Computed values

Task: estimate the r²SCAN+rVV10 shifted to the HSE06 gap result for C8H12Cl2N6O4 (space group C2/c, no. 15).
Answer: static index of refraction (electronic only) 1.88, ε_inf 3.54, n at 589 nm 2.01, long-wavelength Δn 0.353, optical birefringence at 589 nm 0.375 and photon energy at which the direct absorption coefficient reaches 1 μm⁻¹ 2.51 eV

Task: estimate the r²SCAN+rVV10 with HSE06 band edges result for the rhombohedral ZnPtF6(01-12)/hexagonal GaN(10-10) heterointerface.
Answer: valence band lineup (film measured from the substrate) -1.82 eV and conduction band lineup (film measured from the substrate) -0.75 eV

Q: What does optB88-vdW give for Bi3InAg4Sb4 (space group Pm, no. 6)?
A: The E_f is 0.1 eV per atom.

Q: What does r2SCAN give for BaBPO5 (space group P3121) (at 300 K)?
A: The lattice thermal conductivity along the a axis is 1.4 W m⁻¹ K⁻¹, the LTC along the b-axis is 1.4 W m⁻¹ K⁻¹ and the κL along c is 4.4 W m⁻¹ K⁻¹.

Task: estimate the r2SCAN result for Sn2CaO5 (space group Cmcm, no. 63) (at 600 K).
Answer: median MFP of heat-carrying phonons 7.5 nm, thermal-conductivity-weighted median phonon group velocity 2.7 km/s and median lifetime of heat-carrying phonons 2.3 ps

Q: What does PBEsol give for AlIn5P4As2 (space group P3m1, no. 156) (remark: without LO-TO splitting)?
A: The highest optical phonon frequency at Γ is 446 cm-1.

Q: What does WC give for CoMnTiGe (space group F-43m, no. 216) (remark: without LO-TO splitting)?
A: The highest optical phonon frequency at Γ is 287 cm-1.

Q: What does r2SCAN give for HfSiAs (space group P4/nmm, no. 129)?
A: The wavelength of the dip in reflectivity is 600 nm and the reflectance at the dip is 40 %.

Task: estimate the r²SCAN+rVV10 result for Zn2PbRb2S4 (space group C2/m, no. 12).
Answer: Zn–S nearest-neighbor distance 2.27 angstrom, Pb–S nearest-neighbor distance 2.92 angstrom and Rb–S nearest-neighbor distance 3.34 angstrom

Task: estimate the r²SCAN+rVV10 result for Cs2BeCrS4 (space group Fddd).
Answer: effective mass of electrons 9.50 m0

Q: What does r²SCAN, from the optical spectrum give for CaAu2Si2 (space group I4/mmm)?
A: The Drude plasma frequency is 5.72 eV.

Q: What does r2SCAN give for CaMgAu2Zn2 (space group P-3m1)?
A: The average Ca Bader charge is 1.45 e, the average Mg Bader charge is 1.59 e, the average Au Bader charge is -1.52 e and the average Zn Bader charge is 0.00 e.

Q: What does r2SCAN give for AuMgCa4 (space group C2/c, no. 15)?
A: The ρ × λ (worst axis) is 23.5 ×10⁻¹⁶ Ω m².

Task: estimate the r2SCAN result for Zn17HfCa (space group R3m, no. 160).
Answer: reflectivity for light of wavelength 450 nm 65 %, reflectivity for light of wavelength 550 nm 60 %, reflectivity for light of wavelength 633 nm 61 % and reflectivity for light of wavelength 650 nm 62 %

Q: What does r2SCAN give for Ti3MnFe4Co4Si4 (space group Fm-3m)?
A: The cell volume per atom is 11 Å3/atom.

Q: What does r²SCAN with HSE06 band edges give for NbPd3 on GaN(10-10) (remark: this method failed its lab check)?
A: The electron barrier height is 0.74 eV and the hole barrier height is 2.42 eV.

Q: What does r2SCAN give for Ni2ScY (space group Amm2, no. 38)?
A: The ε2 at 3 eV excluding the intraband (Drude) term is 12 and the ε2 at 5 eV excluding the intraband (Drude) term is 7.2.

Q: What does r2SCAN give for AlNi4Fe3 (space group I4/mmm, no. 139)?
A: The ρ × λ (worst axis) is 9.80 ×10⁻¹⁶ Ω m² and the spin polarization P of the electric current is 61 %.

Q: What does r²SCAN+U give for WNb2O7F (space group Cmmm, no. 65)?
A: The magnitude of ms(W) with SOC is 0.20 μ_B.

Q: What does r²SCAN+U give for SnGeVO6 (space group P42nm)?
A: The antiferromagnetic transition temperature is 15 K, the magnetic transition temperature from mean-field theory (MFT) is 19 K, the ΘCW is -16 K, the magnon energy bandwidth is 11 meV, the highest magnon speed is 6.0 km/s and the velocity of the slowest spin waves is 3.3 km/s.

Q: What does r2SCAN give for Rh6LaAs4 (space group P-6m2, no. 187)?
A: The reflectivity for light of wavelength 450 nm is 48 %, the reflectivity for light of wavelength 550 nm is 53 %, the reflectivity for light of wavelength 633 nm is 51 % and the reflectivity for light of wavelength 650 nm is 51 %.

Task: estimate the HSE06 result for CuCdLa2Si2 (space group P-6m2, no. 187).
Answer: lowest Γ-point phonon frequency excluding acoustic modes (imaginary reported as negative) 55.41 cm-1

Q: What does r²SCAN+rVV10 give for C16H14ClNO (space group P21)?
A: The electron effective mass at 2° from the a axis is 3.6 m0, the electron mass parallel to the b-axis is 13 m0 and the electron mass 2° off the ab-plane normal is 49 m0.

Q: What does r²SCAN+rVV10 give for CsCdCmSe3 (space group Cmcm, no. 63)?
A: The theoretical band gap in the presence of spin-orbit coupling is 2.35 eV.